Computed values

formula, symmetry, system, method, remark, result
Mg3Ir2PtIn3, P-62m, -, PET-OMat-S (machine-learned potential), -, shear modulus (VRH average) 34.95 GPa; aggregate Young's modulus Y (VRH) 93.64 GPa; second-order elastic constant C11 170.2 GPa; second-order elastic constant C12 87.18 GPa; second-order elastic constant C13 77.67 GPa; second-order elastic constant C33 97.61 GPa
Mn6GePo4, I4/mmm, -, r²SCAN+rVV10, -, V/N 27 Å^3/atom
hafnium pyroarsenate, P63/m, -, G₀W₀@r²SCAN (with r²SCAN's spin-orbit coupling added), -, theoretical smallest direct gap from G0W0 with spin-orbit coupling 7.59 eV; lowest direct bandgap relative to the fundamental bandgap (one-shot GW with spin-orbit interaction) 0.00 eV
Rb2CuAuC4, Pmmm, 0.5 GPa, GW (G₀W₀@HSE06), -, theoretical bandgap 3.7 eV
MnCo5, Cmmm, -, r²SCAN, -, V/N 11 Å^3/atom
VSn2 on 6H-SiC (000-1), -, -, r²SCAN with HSE06 band edges, this method failed its lab check, electron Schottky barrier 1.37 eV; hole Schottky barrier 1.54 eV
HfTaMo, Amm2, -, r²SCAN, -, spectral reflectance R(λ) at 450 nm 59 %; spectral reflectance R(λ) at 550 nm 61 %; spectral reflectance R(λ) at 633 nm 60 %; spectral reflectance R(λ) at 650 nm 60 %
tetragonal Sr2Nb5O9 (001) on a rhombohedral LiCoO2 (10-14) substrate, -, -, r²SCAN+rVV10, this method failed a lab check: work of separation, ideal work of separation 1.90 J/m2
HfSn3S8, P2, -, r²SCAN, -, mean bond length at the Sn site for 6-fold coordination 2.569 angstrom; mean bond length at the Hf site for 6-fold coordination 2.536 angstrom
Ta4Pt, Fmmm, -, EAM (force field), doubtful: it relaxed to a cell whose proportions differ from the given one's by over 8%, lowest zone-center optical phonon frequency (negative if imaginary) 34.54 cm⁻¹
A15 Cr3Si (110) on an orthorhombic Rb2PtS2 (011) substrate, -, -, r²SCAN+rVV10, -, shortest interatomic distance across the interface 2.27 angstrom; interface dipole potential 2.65 eV
HgSnAs2, I-42d, -, r²SCAN+rVV10, -, calculated density 6.93 g/cm^3; E_hull (compound itself excluded from the hull) 16 meV per atom; cohesive energy of the solid 2.60 eV/atom; electronic density of states at the Fermi level N(EF) 0.01 per eV per atom
Nb3B4, Immm, temperature: 600 K, r²SCAN, -, cubic anharmonicity of the forces at classical thermal amplitudes as a percentage of the harmonic term 16; % of heat-carrying phonon scattering from 4ph processes 6; coherence contribution to lattice thermal conductivity in percent 1
Ga2AlBi3, Pmm2, in the unit cell of Ga2AlSb3, r²SCAN+rVV10, -, density of states N(E) averaged over approximately EF ± 0.4 eV 0.047 states/eV per atom
NiPd4Cu5, P4/mmm, -, r²SCAN with spin–orbit coupling, -, orbital moment per Ni atom (M ∥ c) 0.065 μ_B; m_orb(Ni) for M ∥ a 0.063 μ_B
Ga5Al2SbAs6, R3m, "uniaxial ε_[11-20] = +3%, ε⊥ = 0", GFN1-xTB (tight binding), -, elastic strain energy 6.076 meV per atom; tension-positive uniaxial stress 2.660 GPa
In2TiO5, Pnma, at 600 K, r²SCAN, -, phonon thermal conductivity 3.0 W/m-K; lattice thermal conductivity without isotope scattering 3.0 W/m-K; κL at 100 nm grain size 2.5 W/m-K; thermal diffusivity of the lattice 0.93 mm²/s; volumetric heat capacity at constant volume 3.24 MJ/(m³ K); anharmonic phonon linewidth as a percentage of phonon frequency (weighted by heat capacity) 7.6
SrGdCuTe3, Cmcm, -, HSE, -, theoretical bandgap 1.2 eV
amorphous La2O3, -, "native O interstitial, mean of the individual site values", HSE, this method missed its lab check; a learned potential made the glass; only 2 of 4 sites gave a value, vertical transition level (-2 → -1) relative to the valence band maximum 0.07 eV; Ec − E_vert(-2→-1) 4.72 eV
Ag2NiF8, P21/c, -, r²SCAN+U, -, C11 79.9 GPa; C12 17.1 GPa; C13 34.0 GPa; C22 47.1 GPa; C23 19.9 GPa; C33 83.6 GPa
tetragonal lead titanate, P4mm, "interstitial H atom, under the most favorable growth conditions for the defect", r²SCAN with HSE06 band edges, -, "formation energy (charge +1, Fermi level at VBM) -0.54 eV; formation energy (charge -1, Fermi level at VBM) 4.89 eV"
BaCaHg2Ge2, P-3m1, 1 + 1 superlattice, PET-MAD-S 1.6 (machine-learned potential), -, elastic Debye temperature θD 217.2 K
Pd3AuSn, Cmcm, -, r²SCAN, -, absorption cross section per unit volume of a small sphere in water from 400 to 700 nm 21 μm²/μm³; absorption cross section per unit volume of a small sphere in water from 700 to 1350 nm 5.1 μm²/μm³
AlB3N4, P-43m, -, DFT-LDA, -, V/N 7 Å^3/atom
(SOF3)(AsF6), Pnma, -, r²SCAN+rVV10, -, hull distance 24 meV per atom; cohesive energy of the solid 3.43 eV/atom; calculated density 3.09 g/cm^3
SrCu2Ge2, I4/mmm, -, r²SCAN, -, average frequency weighted by the Sr partial VDOS 127 cm⁻¹; average frequency weighted by the Cu partial VDOS 130 cm⁻¹; average frequency weighted by the Ge partial VDOS 156 cm⁻¹
zinc germanate, P4122, -, r²SCAN, -, mn* parallel to the (001) plane 0.27 m_e; effective mass of electrons along the crystallographic c axis 0.28 m_e
magnesium selenide, R3m, -, r²SCAN, without LO-TO splitting, highest-frequency Γ mode without LO–TO splitting 318 cm⁻¹
Pm-3m TlCl(100) on I4mm BaSrTi2O6(110) [perovskite (100)], -, -, r²SCAN+rVV10 with HSE06 band edges, -, barrier height for holes going from the film to the substrate 1.10 eV
KTlBr2, P4/mmm, -, r²SCAN+rVV10, -, electric field gradient Vzz at K 0.024 ×10²¹ V/m²; K quadrupolar asymmetry parameter ηQ 0.00; abs(CQ) for K 0.035 MHz; highest K NQR frequency 0.017 MHz; electric field gradient Vzz at Tl -0.53 ×10²¹ V/m²; Tl quadrupolar asymmetry parameter ηQ 0.00
Ba3Bi2O6, I4/mmm, -, r²SCAN, -, in-plane (ab) hole effective mass 0.16 m_e
PdRuCl6, C2/m, -, r²SCAN with spin–orbit coupling, -, orbital contribution to the Pd magnetic moment with spins oriented along [−0.02 −0.01 1] 0.005 μ_B